{"compound": "Ru2MnSn", "space_group": "Fm-3m", "system": "(111) surface, ending in Ru over Sn", "method": "r²SCAN", "work function Φ [eV]": 4.03}
{"compound": "La2PtCu", "space_group": "Pmc21", "system": "(010) surface, ending in LaCu over LaPt", "method": "r²SCAN", "work function Φ [eV]": 2.57}
{"compound": "tetragonal LaRhAl6", "space_group": "P4/mmm, No. 123", "system": "(102) facet, top layer Al, then 2 Al", "method": "r²SCAN", "work function Φ [eV]": 4.28}
{"compound": "ThIrBi", "system": "(110) film, about 7 Å thick, with La for the outermost Th", "method": "PBEsol", "work function Φ [eV]": 3.36}
{"compound": "tetragonal PuSn2", "space_group": "I4_1/amd, No. 141", "system": "(001) facet, top layer Sn, then Pu", "method": "r²SCAN", "work function Φ [eV]": 3.49}
{"compound": "cubic Pr3AlN", "space_group": "Pm-3m, No. 221", "system": "(100) facet, top layer PrAl, then Pr2N", "method": "r2SCAN+rVV10", "work function Φ [eV]": 2.85}
{"compound": "MnVTe3", "space_group": "R-3", "system": "(2-1-13) surface", "method": "r2SCAN+rVV10", "work function Φ [eV]": 5.07}
{"compound": "orthorhombic Ca2In", "space_group": "Pnma, No. 62", "system": "(001) facet, top layer Ca, then In", "method": "r²SCAN", "work function Φ [eV]": 2.66}
{"compound": "AgAu3Zn2", "space_group": "Cmmm", "system": "(110) surface, ending in half a plane of Ag over Au", "method": "r²SCAN", "work function Φ [eV]": 4.50}
{"compound": "rhombohedral Li3Ga2", "space_group": "R-3m, No. 166", "system": "(0001) facet, top layer Li, then Li and Ga", "method": "r²SCAN", "work function Φ [eV]": 2.89}
{"compound": "Fe6GaAl", "space_group": "P4/mmm", "system": "(100) surface, ending in Fe2GaAl over 4 Fe", "method": "r²SCAN", "work function Φ [eV]": 4.59}
{"compound": "orthorhombic Sc3Ni2Si3", "space_group": "Cmcm, No. 63", "system": "(100) facet, top layer Sc3Ni2Si3, then Sc3Ni2Si3", "method": "r²SCAN", "work function Φ [eV]": 4.13}